Within r²SCAN, K2B6H6 in Fm-3m is found to have a highest phonon frequency of 2582 cm-1, a mean phonon frequency of 860 cm-1, a Debye temperature of the mean phonon frequency of 1650 K, a widest phonon gap of 1448 cm-1, a zero point energy of 160.0 meV/atom and an isochoric specific heat at 298 K of 1.10 J/(g K).
cubic OsSn in P2₁3, no. 198 was studied in SOGGA11-X (remark: doubtful), where its calculated band gap equals 2.14 eV.
Within r²SCAN, the 121Sb Mössbauer spectrum of Ba2PdCu3Sb4 in P-4m2 is found to have a mean isomer shift against InSb of 0.04 mm/s.
Sc2MgAl9 in P4/mmm was studied in r²SCAN, where its states at the Fermi level equals 0.36 per eV per atom.